| Crystal | Space group | Functional | Result |
|---|---|---|---|
| BeSe2 | Pa-3 | PBEsol | cell volume 201.6 Å³; number of atoms in the cell 12 |
| C16H8Te3 | P212121 | r2SCAN+D3(BJ) | cell volume V 1458 Å³; number of atoms in the cell 108 |
| Ti2SSe2Te | Pm | r2SCAN+D3(BJ) | unit cell volume (6 atoms) 136.8 Å³ |
| Hf2V4Zn3C3 | C2/c | r²SCAN | cell volume V 612.0 Å³; number of atoms in the cell 48; volume per atom 12.75 Å³ |
| TmBi2O4Cl | P4/mmm | optB86b-vdW | unit-cell volume 131.1 Å³; number of formula units Z 1; volume per atom 16.39 Å³ |
| YHBrI | R3m | HSE06+D3 | cell volume V (hexagonal axes, Z = 3) 298.4 Å³ |
| Ag2Al2SSe3 | C2 | MACE-MPA-0 (machine-learned potential) | unit cell volume 391.8 Å³; number of formula units Z 2; volume per atom 24.48 Å³ |
| Ni8AuAgSn2 | P3m1 | HSE06 | unit-cell volume 157.5 Å³; number of formula units Z 1 |
| Nb2PtAl3 | R-3m | HSE06 | cell volume V (hexagonal axes, 18 atoms) 279.7 Å³; volume per atom 15.54 Å³ |
| WCr2PtC | P4/mmm | HISS | unit cell volume (Z = 1) 64.60 Å³; volume per atom 12.92 Å³ |
| Li6PS5Cl | F-43m | SevenNet-0 (machine-learned potential) | unit-cell volume (52 atoms) 1087 Å³ |
| V4CoRh5Pt2 | C2/m | optPBE-vdW | volume of the conventional unit cell 331.2 Å³; number of formula units Z 2; volume per atom 13.80 Å³ |
| thortveitite (Sc2Si2O7) | C2/m | PET-OMAD-S (machine-learned potential) | unit cell volume (Z = 2) 252.5 Å³; volume per atom 11.48 Å³ |
| CdGaAsS | Pmn21 | r2SCAN+rVV10 | conventional cell volume (Z = 2) 188.9 Å³ |
| La2AgC | R-3m | mBEEF | cell volume V (hexagonal axes) 297.3 Å³; number of formula units Z 3 |
| CoBC4N4 | P42/mcm | r²SCAN | volume of the unit cell (Z = 2) 270.4 Å³ |